Crystal & Space group & Functional & Remark & Result \\
\hline
PdNiGe$_{2}$ & P2$_{1}$/m & DFT (PBEsol) & - & cell volume (Z = 2) 116.1 Å³; volume per atom 14.52 Å³ \\
Si$_{3}$TeO$_{9}$ & P6$_{3}$/m & r2SCAN meta-GGA & - & unit cell volume 378.6 Å³; number of formula units Z 2 \\
Ti$_{2}$Sn$_{2}$S$_{7}$Se & P3m1 & DFT-LDA & - & volume of the conventional unit cell 241.8 Å³; number of formula units Z 1 \\
FeCo$_{2}$Ir$_{2}$ZnGa$_{2}$ & Fmm2 & DFT (PBEsol) & - & unit cell volume (Z = 8) 796.3 Å³; volume per atom 12.44 Å³ \\
CsUVCl$_{6}$ & P312 & r2SCAN+U+rVV10 & - & unit cell volume (Z = 1) 308.4 Å³ \\
cubic CsPbF$_{3}$ & - & r2SCAN+rVV10 & - & unit cell volume (5 atoms) 110.7 Å³ \\
ZnSe & R3m & SevenNet-0 (machine-learned potential) & - & unit cell volume (hexagonal axes) 852.0 Å³; number of atoms in the cell 36 \\
BaHf$_{2}$O$_{6}$Sr & Amm2 & SevenNet-0+D3(BJ) (machine-learned potential) & - & unit cell volume 285.7 Å³; number of atoms in the cell 20 \\
monoclinic YNbO$_{4}$ & - & r2SCAN+rVV10 & - & unit cell volume (24 atoms) 292.3 Å³ \\
Heusler Pd2HfAl & Fm-3m & r2SCAN meta-GGA & - & unit cell volume (Z = 4) 260.5 Å³; volume per atom 16.28 Å³ \\
CsTlNiSe$_{2}$ & Imm2 & MACE-MPA-0+D3(BJ) (machine-learned potential) & - & cell volume (10 atoms) 283.4 Å³ \\
BeZnS$_{2}$ & Cm & DFT (PBEsol) & doubtful: it relaxed to a cell whose proportions differ from the given one's by over 8% & conventional cell volume 133.7 Å³; number of atoms in the cell 8; volume per atom 16.72 Å³ \\
Mn$_{2}$N & P-31m & MACE-MPA-0 (machine-learned potential) & - & volume of the conventional unit cell (Z = 3) 88.17 Å³ \\
NaLiHfO$_{3}$ & C2/c & r2SCAN meta-GGA & - & conventional cell volume 267.8 Å³; number of formula units Z 4; volume per atom 11.16 Å³ \\
Sc$_{2}$InN$_{3}$ & Immm & DFT (PBE) & - & conventional cell volume (Z = 2) 144.1 Å³ \\
HfIr$_{2}$ & Fd-3m & r2SCAN meta-GGA & - & unit cell volume (Z = 8) 398.1 Å³ \\
LiHS & Pmc2$_{1}$ & PBE+D3(BJ) & - & unit-cell volume (Z = 4) 179.0 Å³ \\
ZrTi$_{3}$PdAu & I4/mmm & PET-OMat-S (machine-learned potential) & doubtful: it relaxed to a cell whose proportions differ from the given one's by over 8% & cell volume 427.6 Å³; number of formula units Z 4; volume per atom 17.82 Å³ \\
CsLi$_{2}$CuO$_{2}$ & I4/mmm & DFT (PBEsol) & - & conventional cell volume (12 atoms) 169.5 Å³ \\
C12H12BrNO5 & P21 & r2SCAN+rVV10 & - & unit cell volume (Z = 2) 620.0 Å³ \\
AgAs$_{2}$CuSr$_{2}$ & P-6m2, No. 187 & r2SCAN meta-GGA & - & cell volume V 142.3 Å³; number of formula units Z 1; volume per atom 23.72 Å³ \\
CN$_{2}$S$_{2}$Cl$_{2}$ & P2$_{1}$/m & r2SCAN+D4 & - & conventional cell volume (14 atoms) 264.7 Å³ \\
Mg$_{3}$ZnSn$_{2}$Si$_{2}$O$_{12}$ & R3 & MACE-MPA-0+D3(BJ) (machine-learned potential) & - & unit cell volume (hexagonal axes, 60 atoms) 611.4 Å³; volume per atom 10.19 Å³ \\
Sr$_{3}$GeH$_{2}$ & Cmcm & r2SCAN meta-GGA & - & volume of the unit cell 610.9 Å³; number of atoms in the cell 24 \\